Calculated properties

* ordered In$_{0.5}$Ga$_{0.5}$AlO$_{3}$ (space group Pm, monoclinic): PBE+D3(BJ) (remark: doubtful) reciprocal of the direction-averaged inverse hole effective mass 2.702 m0
* löllingite (FeAs$_{2}$), -1.5% uniaxial strain along [100]: r²SCAN (remark: doubtful) reciprocal of the direction-averaged inverse hole effective mass 1.713 m0